Simulation summary

At the DFT (r2SCAN) level, Al4GaIr3La2 [P-4m2, no. 115] shows an absorption of a small sphere in water (400 to 700 nm) of 16 μm²/μm³ and an absorption of a small sphere in water (700 to 1350 nm) of 5.7 μm²/μm³.
According to DFT-PBEsol, MnGeF4 [C2/c, no. 15] has a magnetic moment of 0.8 μB per atom.